Simulation summary

1. ordered CdTe0.5S0.25Se0.25 in Cm, no. 8: DFT-r2SCAN cell volume 497.4 Å³, number of atoms in the cell 16
2. NbAg8 in I4/mmm: DFT-PBEsol cell volume 302.9 Å³, number of atoms in the cell 18
3. Cs2GeTe4 in Pnma, no. 62: HSE06+D3 cell volume 1040 Å³, number of atoms in the cell 28
4. V2AlC MAX phase: PBEsol, at 300 K with vibrations, on the crystal relaxed again in that cell volume 94.32 Å³, number of atoms in the cell 8
5. HfSn2S5Se in P3m1: PBE+D3(BJ) cell volume 204.5 Å³, number of formula units Z 1
6. NaAlB2O5 in P21, no. 4: DFT-r2SCAN cell volume 200.3 Å³, number of formula units Z 2, volume per atom 11.13 Å³
7. Hf9Zr12N22 in R-3m, no. 166: DFT-r2SCAN cell volume (hexagonal axes, 129 atoms) 1578 Å³
8. HfNbRuZn in I4/mmm, no. 139: r2SCAN+SOC cell volume 265.5 Å³, number of atoms in the cell 16
9. NaCa2AgBr6 in R3, no. 146: DFT-r2SCAN cell volume (hexagonal axes) 912.3 Å³, number of formula units Z 3
10. In3Al2AsSb4 in I-4m2, no. 119: DFT-PBEsol cell volume 617.2 Å³, number of formula units Z 2, volume per atom 30.86 Å³
11. CdAl4P4Se in R3m, no. 160: optB86b-vdW cell volume (hexagonal axes, Z = 3) 659.0 Å³, volume per atom 21.97 Å³
12. FeCo6Ni5 in Immm, no. 71: DFT-r2SCAN cell volume 258.2 Å³, number of atoms in the cell 24, volume per atom 10.76 Å³
13. SrPt5Si2 in Immm, no. 71: DFT-r2SCAN cell volume (Z = 2) 272.8 Å³
14. TiIrRhSn in I-4m2: SevenNet-0 (machine-learned potential) cell volume (Z = 2) 128.2 Å³, volume per atom 16.02 Å³
15. K4AuCuAsP in Cm: DFT-HSE06 cell volume (Z = 2) 452.6 Å³
16. Rb2Ti4O9 in P63/m, no. 176: DFT-r2SCAN cell volume (30 atoms) 477.6 Å³, volume per atom 15.92 Å³